Simulation summary

r2SCAN+rVV10 predicts that NdZnSbO (space group P4/nmm, tetragonal) has a calculated density of 7.05 g/cm^3 and an energy above the convex hull of competing phases of -50 meV atom⁻¹. r2SCAN meta-GGA predicts that CaFeC2 (space group Cc, monoclinic) has a calculated density of 3.89 g/cm^3 and a cohesive energy per atom of 5.54 eV atom⁻¹.